First-principles data

formula & space group & system & functional & remark & result & lab value \\
\hline
CsNbSBr4 & C2 & - & r2SCAN+rVV10 & - & elastic stiffness constant C$_{44}$ 13.4 GPa; elastic stiffness constant C$_{55}$ 8.1 GPa; elastic stiffness constant C$_{66}$ 10.5 GPa; elastic stiffness constant C$_{15}$ 3.8 GPa; elastic stiffness constant C$_{25}$ 0.4 GPa; elastic stiffness constant C$_{35}$ -4.3 GPa & - \\
Bi$_3$AsS$_6$ & Cmc2$_1$ & - & r2SCAN+rVV10 & - & avg. Bader charge (Bi) 1.41 e; avg. Bader charge (As) 0.90 e; avg. Bader charge (S) -0.86 e & - \\
CaCdGe (calcium cadmium germanide) & P-62m & - & r2SCAN & - & average linear CTE at 100 K 13.6 10⁻⁶/K; average linear CTE at 200 K 17.0 10⁻⁶/K; average linear CTE at 300 K 17.8 10⁻⁶/K; average linear CTE at 400 K 18.1 10⁻⁶/K; average linear CTE at 500 K 18.3 10⁻⁶/K; average linear CTE at 700 K 18.5 10⁻⁶/K & - \\
intermetallic TiMn$_2$Co & F-43m & - & r2SCAN & - & R at λ = 450 nm 54 %; R at λ = 550 nm 58 %; R at λ = 633 nm 58 %; R at λ = 650 nm 58 % & - \\
Ta$_3$Nb$_3$AsP$_5$ & Cm & neutral V$_{\mathrm{Ta}}$ center (site 1 of 3), 36-atom simulation cell & LDA & doubtful & net spin magnetisation per cell 0.354 μB; largest local spin magnetic moment μ$_{spin}$ 0.038 μB & - \\
Rb$_3$Np$_2$PuTe$_6$ (rubidium neptunium plutonium telluride) & P-31m & - & r2SCAN+rVV10 & - & hole eff. mass (ab plane) 0.81 m_e; c-axis hole effective mass 19 m_e & - \\
BaCu2GeSeS3 & P1 & electrons & HSE06 with spin–orbit coupling & - & maximum PF/τ at 300 K 2.7 ×10¹⁰ W/(m K² s); maximum PF/τ at 600 K 7.3 ×10¹⁰ W/(m K² s); maximum PF/τ at 900 K 13 ×10¹⁰ W/(m K² s) & - \\
Cs$_2$NaBrF$_6$ & I4/mmm & - & r2SCAN & - & r2SCAN E$_g$ w/o SOC 3.27 eV & - \\
YAgTe$_2$ (yttrium silver telluride) & P-42$_1$m & V$_{\mathrm{Ag}}$ center & HSE06 & - & transition level ε(0/-1) measured from the VBM 0.02 eV; transition level ε(0/-1) measured down from the CBM 1.43 eV & - \\
Y2GeO4(CO3) & P-1 & electrons & r2SCAN with spin–orbit coupling & - & maximum PF/τ at 300 K 3.5 ×10¹⁰ W/(m K² s); maximum PF/τ at 600 K 9.1 ×10¹⁰ W/(m K² s); maximum PF/τ at 900 K 15 ×10¹⁰ W/(m K² s) & - \\
intermetallic La$_3$NiAl$_4$ & Pmmn & - & r2SCAN & - & average Bader volume of La 25.6 Å³; average Bader volume of Ni 22.4 Å³; average Bader volume of Al 24.1 Å³ & - \\
TiVGaN & P-3m1 & (10-10) surface & r2SCAN & - & work function φ 3.91 eV & - \\
HfAsSe & Immm & - & r2SCAN & - & N(E$_F$) with SOC 0.11 per eV per atom & - \\
Mg$_2$FeTa$_2$O$_8$ (magnesium iron tantalum oxide) & C2/c & - & r2SCAN+U & - & calculated V(∂E$_g$^dir/∂V) 4.90 eV; d(log moment)/d(log volume) -0.01; bulk modulus 142 GPa & - \\
KPH2S2 & C2/c & - & r2SCAN & - & VB1–VB2 splitting 0.10 eV & - \\
Cs$_2$Zn$_3$O$_4$ (cesium zinc oxide) & Ibam & 300 K & r2SCAN & - & median speed of heat-carrying phonons along the highest-κ direction 1.6 km/s; median lifetime of heat-carrying phonons along the direction of highest thermal conductivity 2.8 ps & - \\
BiSiF$_7$ & P2$_1$ & hole carriers & r2SCAN with spin–orbit coupling & - & maximum PF/τ at 300 K 9.1 ×10¹⁰ W/(m K² s); maximum PF/τ at 600 K 15 ×10¹⁰ W/(m K² s); maximum PF/τ at 900 K 16 ×10¹⁰ W/(m K² s) & - \\
Y$_3$Cu$_3$Sb$_4$ (yttrium copper antimonide) & I-43d & hole carriers & r2SCAN with spin–orbit coupling & The undoped crystal's own electrons and holes change the coefficient by 10 μV/K or more up to 10¹⁹ per cm³ at 600 K and up to 10²⁰ at 900 K, and the second set's often at heavier doping and lower temperature too. Those values, of which some even have their sign reversed, hang on the gap, and on giving electrons and holes the same relaxation time. r2SCAN usually makes a gap too narrow. HSE06 gives these bands a gap of 0.51 eV & maximum PF/τ at 300 K 9.4 ×10¹⁰ W/(m K² s); maximum PF/τ at 600 K 24 ×10¹⁰ W/(m K² s); maximum PF/τ at 900 K 38 ×10¹⁰ W/(m K² s) & - \\
Ra$_2$YbMoO$_6$ (radium ytterbium molybdenum oxide) & R-3m & - & r2SCAN+U & - & magnetization M 0.00 Bohr magnetons per atom & - \\
SnV2WO8 & Cmmm & - & r2SCAN+U & - & conduction-band effective mass 0.86 m_e & - \\
intermetallic LaZrPd$_6$ & P4/mmm & - & r2SCAN & - & volume 17.2 A^3/atom & - \\
intermetallic Zr$_2$Ni$_3$AuAl$_2$ & P3m1 & - & r2SCAN & - & CIE L* 74; CIELAB a* -3; CIELAB b* (+ yellow, − blue) -3; chroma C* 4 & - \\
Rb$_2$Cu$_2$STe & Amm2 & uniaxial strain ∥ [010]: -3% & r2SCAN & - & E$_{strain}$ 1.990 meV atom⁻¹; uniaxial stress (tension positive) -0.575 GPa & - \\
marcasite FeTe2 & Pnnm & - & HSEsol & - & length of lattice vector a 5.166 angstrom; cell length b 6.178 angstrom; c lattice constant 3.838 angstrom & a = 5.26 Å (ε, oP6, on the paper's own axes) \\
Na$_4$PuO$_4$(OH)$_3$·2H$_2$O & P-1 & - & r2SCAN & - & elastic stiffness constant C$_{11}$ 64.3 GPa; elastic stiffness constant C$_{12}$ 19.7 GPa; elastic stiffness constant C$_{13}$ 26.8 GPa; elastic stiffness constant C$_{22}$ 58.3 GPa; elastic stiffness constant C$_{23}$ 22.2 GPa; elastic stiffness constant C$_{33}$ 72.1 GPa & - \\
intermetallic TiMnIr$_2$ & P4/mmm & - & r2SCAN & - & titanium 3d density of states at the Fermi energy per eV per titanium atom 0.25; manganese 3d density of states at the Fermi energy per eV per manganese atom 0.23; iridium 5d density of states at the Fermi energy per eV per iridium atom 0.25 & - \\
CoIrO$_4$ (cobalt iridium oxide) & Cmmm & - & r2SCAN+U & - & calculated E$_g$ (with SOC) 0.00 eV & - \\
EuAlTaO5 & C2/c & - & r2SCAN & - & electron density-of-states effective mass 1.0 m_e; effective DOS N$_c$ (T = 300 K) 2.6e+19 cm⁻³; gap to the next-higher conduction band in the same spin channel 0.13 eV; spin splitting between the conduction band edges 0.11 eV; density of states effective mass of holes 47 m_e; valence-band effective DOS at 300 K 8.2e+21 cm⁻³ & - \\
Nb$_2$O$_5$ (niobium pentoxide) & P2$_1$2$_1$2$_1$ & neutral V$_{\mathrm{Nb}}$ center, under Nb-rich growth conditions, 4a site at x = 0.08, y = 0.05, z = 0.24 & r2SCAN & - & defect formation energy without geometry optimisation 18.61 eV; Δμ$_{tot}$ 1 μB & - \\
BaAgInTe$_3$ (barium silver indium telluride) & P2$_1$/m & - & r2SCAN+rVV10 and r2SCAN & - & electron Fröhlich coupling constant 0.635; stabilisation energy of the electron polaron 10 meV; electron-polaron mass m$_{pol}$ 0.19 m_e; Fröhlich electron-phonon coupling parameter for holes 1.23; E$_b$ (hole polaron) 20 meV; polaron-renormalized hole effective mass 0.62 m_e & - \\
KH2PO4 & Cc & - & r2SCAN & - & ΔH$_f$ -1.96 eV/atom & KH2PO4 (I-42d): formation enthalpy -1568.3 kJ/mol (298 K) \\
Zn$_2$PN$_3$ & Cmc2$_1$ & ε$_{biax}$ = -2% in the (010) plane & r2SCAN & - & first-shell N bond distance (max.) 1.700 angstrom; strain perpendicular to the (010) plane 1.560 % & - \\